CuAuS4 (P2/c) by r2SCAN + spin-orbit coupling (remark: The undoped crystal's own electrons and holes change the coefficient by 10 μV/K or more up to 10¹⁸ per cm³ at 300 K, up to 10¹⁹ at 600 K and up to 10²⁰ at 900 K, and the second set's often at heavier doping and lower temperature too. Those values, of which some even have their sign reversed, hang on the gap, and on giving electrons and holes the same relaxation time. r2SCAN usually makes a gap too narrow. HSE06 gives these bands a gap of 0.71 eV) -> Seebeck coefficient S of the undoped material at room temperature along the principal axis of lowest conductivity 4 uV/K, Seebeck coefficient S of the undoped material at 600 K along the principal axis of lowest conductivity 12 uV/K, Seebeck coefficient S of the undoped material at 900 K along the principal axis of lowest conductivity 22 uV/K
Sc5AsSe4 (Immm) by HSE -> calculated electronic band gap 0.00 eV
a-Ge0.33Te0.16Se0.51 by r2SCAN with HSE06's shift (remark: a learned potential made the glass) -> index of refraction at 1550 nm 2.883
CoCu3Si8P12 (P1) by r²SCAN -> K0 104 GPa
WAl5 (R32) by r²SCAN -> calculated electronic band gap 0.00 eV
ZrAuAl (P-62m) by r²SCAN -> Bader volume averaged over Zr sites 14.7 Å3, Bader volume averaged over Au sites 31.6 Å3, Bader volume averaged over Al sites 9.4 Å3
CsYZnSe3 (Cmcm), electron carriers by r2SCAN + spin-orbit coupling -> maximum power factor divided by relaxation time at room temperature 7.9 ×10¹⁰ W/(m K² s), maximum power factor divided by relaxation time at 600 K 19 ×10¹⁰ W/(m K² s), maximum power factor divided by relaxation time at 900 K 32 ×10¹⁰ W/(m K² s)
HfW2 (100) contact to Ba4Sb2O (001) by r2SCAN+rVV10 with HSE06 band edges (remark: this method failed a lab check: a barrier's change between two metals on one substrate) -> Schottky barrier Φn 0.39 eV, Schottky barrier Φp 0.56 eV
Pd2PtAl (P4/mmm) by r²SCAN -> ρλ figure of merit for basal-plane transport 7.559 10⁻¹⁶ Ω m², ρλ along the c-axis 10.71 10⁻¹⁶ Ω m²
LiYSe2 (R-3m) by GW (G0W0@r2SCAN) -> calculated direct band gap 4.27 eV, renormalisation factor Z at the valence-band maximum 0.78, Z factor at the conduction band edge 0.80, calculated band gap with SOC 2.97 eV, calculated smallest same-k valence-to-conduction gap with SOC 4.20 eV
YPd2Tl3 (P6/mmm) by rev-vdW-DF2 -> DOS near EF (about ±0.2 eV) 0.500 states/eV per atom
ZrCrP (P4/nmm) by r²SCAN -> σ_abs/V for a small spherical nanoparticle in water at λ = 400–700 nm 13 μm²/μm³, σ_abs/V for a small spherical nanoparticle in water at λ = 700–1350 nm 4.3 μm²/μm³
C10H6OS2 (P2_12_12_1) by r2SCAN+rVV10 -> electron effective mass m* 7.20 m_e
V4Mn5Fe (P4/mmm) by r²SCAN -> R(450 nm) 49 %, R(550 nm) 47 %, R(633 nm) 46 %, R(650 nm) 47 %
LiSr2BiTe (P6_3/mmc) by r2SCAN+rVV10 -> magnetic moment per atom 0.00 μB/atom
NaLuP2O6 (R3) by SevenNet-l3i5 (machine-learned potential) (remark: doubtful: it relaxed to a cell whose proportions differ from the given one's by over 8%; without LO-TO splitting) -> ω_max(Γ) 1193 cm^-1
RbTbSe2 (0001)/CaZn2As2 (0001) interface by r2SCAN+rVV10 with HSE06 band edges (remark: 4f levels left out) -> Ev(film) - Ev(substrate) 0.970 eV, Ec(film) - Ec(substrate) 2.30 eV
Nb2B3 (Cmcm) by r²SCAN -> mean linear thermal expansivity at 100 K 1.8 ×10⁻⁶ K⁻¹, mean linear thermal expansivity at 200 K 4.1 ×10⁻⁶ K⁻¹, mean linear thermal expansivity at room temperature 5.5 ×10⁻⁶ K⁻¹, mean linear thermal expansivity at 400 K 6.3 ×10⁻⁶ K⁻¹, mean linear thermal expansivity at 500 K 6.8 ×10⁻⁶ K⁻¹, mean linear thermal expansivity at 700 K 7.3 ×10⁻⁶ K⁻¹
dirubidium selenate (Pnma) by r²SCAN -> C11 51.5 GPa, C12 18.3 GPa, C13 17.4 GPa, C22 42.1 GPa, C23 16.8 GPa, C33 46.6 GPa
ScCu2O4 (I4_1/a), cell parameters taken from GdCu2O4 by HSE -> DOS near EF (about ±0.4 eV) 0.133 states/eV per atom, spin polarization around the Fermi energy 100 %, largest atomic spin magnetic moment 0.523 μB
LaMgCu (Pmma) by r²SCAN -> bulk resistivity times mean free path along the axis where the product is largest 22.0 ×10⁻¹⁶ Ω m²
CaCuGaAl2 (I4mm) by GGA-PBEsol -> ρλ figure of merit for basal-plane transport 12.69 10⁻¹⁶ Ω m², ρλ along the c-axis 11.75 10⁻¹⁶ Ω m², ν_VRH 0.257, polycrystalline longitudinal elastic wave velocity vl 5.707 km/s, S-wave velocity of the polycrystalline material 3.263 km/s, θD from elastic constants 410.5 K
samarium mononitride (Fm-3m), p-type transport by HSE -> S at carrier concentration 1e+18 cm⁻³ and T = 300 K 509 uV/K, S at carrier concentration 1e+19 cm⁻³ and T = 300 K 313 uV/K, S at carrier concentration 1e+20 cm⁻³ and T = 300 K 137 uV/K, S at carrier concentration 1e+21 cm⁻³ and T = 300 K 64 uV/K
Ag2HgGeTeSe3 (Cm) by r2SCAN+rVV10 -> C44 18.9 GPa, C55 16.2 GPa, C66 7.1 GPa, C15 3.2 GPa, C25 4.2 GPa, C35 3.0 GPa
Rh4IrZn (Pmmm) by r²SCAN -> optical dielectric constant (real part, 633 nm) -33, absorptive part ε2 of the complex permittivity for 633 nm light 33
hexagonal boron nitride, diffusion of interstitial Al, triply positive by r²SCAN (remark: this method missed its lab check) -> ΔEm for migration in the (0 0 1) plane 0.66 eV
Au3Ti6N4 (P-31m), ISPIN = 1 by r²SCAN -> ρ_calc 9.48 g cm⁻³, cohesive energy 5.78 eV/atom, DOS at the Fermi level 0.64 per eV per atom
Cs3VTe4 (Pnma) by HSE -> calculated direct band gap 1.73 eV
NaTlIn2I4 (P2/m) by r2SCAN+rVV10 -> energy separation between the two highest valence bands 1.55 eV
SrCuSi (P4/nmm), on the lattice of SrIrSi by HSE -> DOS near EF (about ±0.2 eV) 0.326 states/eV per atom
Sc3Co2Al (P4/mmm) by r²SCAN -> average interband contribution to Im(ε) in the 800–2500 nm range 27
Y2NiAuAl4 (Amm2) by r²SCAN -> elastic shear modulus 60.7 GPa, Young's modulus (Y) 151 GPa, Poisson's coefficient ν 0.24, ρ_calc 6.04 g cm⁻³, bulk modulus (K) 93.8 GPa, universal anisotropic index 0.74